First-principles data

Crystal	Space group	Method	Unit-cell volume (Z = 1) [Å³]
CaPdAs	P-6m2	HSE06	64.58